Computed values

Task: estimate the r2SCAN+rVV10 shifted to the HSE06 gap result for tetragonal BiOI [P4/nmm, tetragonal].
Answer: calculated offset of the absorption onset above the band gap 0.52 eV, absorption threshold for vertical transitions at α = 10 μm⁻¹ 3.53 eV, direct absorption coefficient at 589 nm 0.00 per μm and maximum theoretical PV efficiency for a 0.5-micrometer-thick absorber (direct absorption only) 5.7 %

Task: estimate the HSE result for LaZnGa₂AlP₄O [P6₃mc, hexagonal] (temperature: 300).
Answer: κL along c at room temperature (HSE06, phonon BTE) 8.65 W m-1 K-1

Task: estimate the r²SCAN result for Nb₂Fe₃Al [P6₃/mmc, hexagonal].
Answer: ratio of absorption cross-section to particle volume for a small sphere suspended in water at wavelengths of 400 to 700 nm 12 μm²/μm³ and ratio of absorption cross-section to particle volume for a small sphere suspended in water at wavelengths of 700 to 1350 nm 3.9 μm²/μm³

Task: estimate the Boltzmann equation in r2SCAN result for InAl2F9 [P321].
Answer: wave-like tunneling fraction of the lattice thermal conductivity at room temperature from the Boltzmann transport equation with r2SCAN 12.22 %, max-to-min anisotropy ratio of the phonon thermal conductivity at room temperature from r²SCAN BTE calculations 1.58, minimum principal component of κph(300 K) from the BTE at the r²SCAN level 3.28 W m-1 K-1, mean relative spectral width of the phonon modes at room temperature from Boltzmann transport theory at the r²SCAN level 2.51 % and κl,avg at room temperature (r²SCAN) 3.9 W m-1 K-1

Task: estimate the r2SCAN+rVV10 result for Y₆PtSb₂ [P6̄2m, hexagonal].
Answer: volume 27 Å^3/atom

Q: What does r²SCAN give for rock-salt NbC [Fm-3m]?
A: The rms vibrational amplitude of niobium along a single axis at T = 298 K is 0.054 Å and the rms vibrational amplitude of carbon along a single axis at T = 298 K is 0.057 Å.

Task: estimate the r2SCAN+rVV10 result for the point defect V_Ga× in In₃GaSb₄ [P4̄3m, cubic] (gallium-rich environment).
Answer: formation energy before relaxation 2.68 eV

Task: estimate the HSE result for TiNbWAl [P4mm] (at 5 GPa).
Answer: softest optical mode frequency at q = 0 (negative if unstable) 153.2 cm⁻¹

Q: What does r2SCAN with HSE06 band edges give for the point defect C_O in LiCuO [I4/mmm, tetragonal]?
A: The spectral width of the emission at room temperature (h⁺ capture, initial q = -1) is 0.27 eV.

Task: estimate the r2SCAN+U+rVV10 result for NiI2F2 [Cmmm].
Answer: formation energy -0.9 eV per atom

Task: estimate the r2SCAN with HSE06 band edges result for the point defect N_F in Sr₂NF [Fd3̄m, cubic] (remark: further charges may be stable).
Answer: emission linewidth at room temperature for electron capture by the -1 charge state 0.43 eV

Q: What does r²SCAN give for Ba₂PdAl₃ [P6₃/mmc, hexagonal]?
A: The average interband dielectric loss factor ε″ over the 800–2500 nm band is 24.

Q: What does r²SCAN give for Zr2Al [I4/mcm]?
A: The theoretical density is 5.51 g/cc, the E_hull (compound itself excluded from the hull) is 47 meV atom⁻¹, the crystal binding energy relative to isolated atoms is 5.35 eV per atom and the density of states at the Fermi energy is 0.94 per eV per atom.
Experiment gives Zr2Al (phase not stated) a density of 5.654 g/cm³ (X-ray density).

Task: estimate the HSE result for V₃Mo₅ [P4/mmm, tetragonal].
Answer: average DOS within approximately ±0.2 eV of the Fermi level 0.446 states/eV per atom

Q: What does r2SCAN+rVV10 give for I-43d Bi4Ge3O12(100) on I41/amd TiO2(112)?
A: The interfacial work of separation is 0.917 J m-2, the minimum atom–atom distance between film and substrate is 1.75 Å and the dipole potential step across the interface is -0.434 eV.

Q: What does HSE give for AlGa3P3As [R3m]?
A: The formation energy is -0.5 eV per atom.